Simulation summary

LiFeCr2O8 in P-4; PBE0; cell volume V (Z = 1): 257.4 Å³; volume per atom: 21.45 Å³
LiLuPt2 in Fm-3m; DFT (PBE); cell volume V (Z = 4): 278.4 Å³
WMo3Te8 in #6; r²SCAN+D3(BJ); cell volume V: 310.3 Å³; number of formula units Z: 1
AlIn5P6 in #115; GFN1-xTB (tight binding); unit-cell volume: 307.1 Å³; number of atoms in the cell: 12; volume per atom: 25.59 Å³
In3Y5S in #193; r2SCAN meta-GGA; conventional cell volume (Z = 2): 482.8 Å³
Li6Al7O14 in R-3; r2SCAN meta-GGA; unit cell volume (hexagonal axes, 81 atoms): 673.9 Å³; volume per atom: 8.320 Å³
Ga4P3As in Amm2; DFT-LDA; unit cell volume: 329.7 Å³; number of formula units Z: 2
AlCuBaH6 in #216; DFT (PBEsol); unit cell volume (36 atoms): 407.1 Å³; volume per atom: 11.31 Å³
FeCoNi6 in Pmm2; MEAM (force field); conventional cell volume: 89.14 Å³; number of formula units Z: 1
erbium monosilicide in #63; BLYP; unit cell volume (8 atoms): 174.8 Å³
CsCl3 in #62; r²SCAN+rVV10; volume of the unit cell: 522.2 Å³; number of formula units Z: 4
TcWNa2O6 in #14; r2SCAN meta-GGA; unit-cell volume: 225.8 Å³; number of atoms in the cell: 20; volume per atom: 11.29 Å³
Sn4HgSeTe4 in #107; r²SCAN+rVV10; cell volume (Z = 2): 601.5 Å³
C6Al2Cl10N2S4 in #2; r²SCAN+D3(BJ); unit cell volume: 524.3 Å³; number of formula units Z: 1; volume per atom: 21.85 Å³
RuMnLa2O6 in #14; r²SCAN+U; cell volume V (Z = 2): 255.2 Å³
WTaSi2C4 in #156; r2SCAN meta-GGA; unit cell volume: 95.47 Å³; number of atoms in the cell: 8
beryllium sulfide in #160; r2SCAN meta-GGA; unit cell volume (hexagonal axes, Z = 60): 1732 Å³
Ga3AlPBi3 in #25; DFT (PBEsol); conventional cell volume: 227.7 Å³; number of formula units Z: 1; volume per atom: 28.46 Å³
NbTi3Zr2CsO13 in #2; r²SCANh; cell volume V: 1402 Å³; number of formula units Z: 4
magnesium hydride in #225; PET-OMat-S (machine-learned potential); unit-cell volume: 105.6 Å³; number of atoms in the cell: 12
indium monoselenide in #194; PET-OMat-S (machine-learned potential); cell volume V (4 atoms): 106.4 Å³
Mn4TiHf in #160; r2SCAN meta-GGA; cell volume V (hexagonal axes): 267.8 Å³; number of formula units Z: 3
AlBSb2 in #115; DFT (PBEsol); unit cell volume (Z = 1): 93.34 Å³
Mg4GaSn in P4/mmm; MS-PBEl; cell volume (6 atoms): 147.9 Å³
L12 Ni3Mn in #221; r2SCAN meta-GGA; conventional cell volume: 44.68 Å³; number of atoms in the cell: 4
Mg30CaSrO32 in #123; r2SCAN meta-GGA; unit-cell volume: 622.7 Å³; number of formula units Z: 1
Pt4CaSi2 in #136; r2SCAN meta-GGA; volume of the conventional unit cell: 229.3 Å³; number of formula units Z: 2; volume per atom: 16.38 Å³
cadmium telluride in #166; r²SCAN+D3(BJ); unit-cell volume (hexagonal axes, 12 atoms): 390.0 Å³
GaIn3Sc3N7 in #160; r2SCAN meta-GGA; volume of the unit cell (hexagonal axes): 488.3 Å³; number of formula units Z: 3
BiAuHfTe4 in Pnma; r²SCAN+rVV10; unit cell volume: 859.3 Å³; number of formula units Z: 4
Ca4K4As3P in #107; DFT (PBEsol); volume of the unit cell: 764.8 Å³; number of formula units Z: 2
CuTi5Sb2 in #140; r²SCAN+rVV10; unit cell volume (32 atoms): 549.1 Å³